Crystal; Symmetry; System; Theory; Remark; Result
manganese borohydride; I41/acd, No. 142; -; r²SCAN; -; "max. atomic-sphere spin moment m_s 3.95 Bohr magnetons; mean spin splitting ⟨ΔE_s⟩ of the filled bands (topmost 1 eV) 0.012 eV; avg. spin splitting (CBM to CBM + 1 eV) 0.011 eV; total energy of the lowest non-AM ordering minus that of the lowest AM ordering 0.2 meV per magnetic atom"
K3O9Te2Y; P63/mmc, No. 194; -; r²SCAN; -; formation energy per atom -1.97 eV atom⁻¹
BaNi2F8; C2; -; r²SCAN+U; -; "E_hull 38 meV/atom; crystallographic density D_x 4.43 g/cm^3"
MgHgTe2; I-42d; Hg vacancy; HSE06; further charges may be stable; "(2+/0) level relative to the valence band maximum 0.42 eV; (2+/0) level's depth below the conduction band minimum 1.21 eV; (0/2-) level relative to the valence band maximum 0.59 eV; (0/2-) level's depth below the conduction band minimum 1.04 eV"